Simulation summary

C22H10Cl4N2 (space group P-1), at 4 GPa by HSE06+D3(BJ) -> calculated electronic band gap 1.96 eV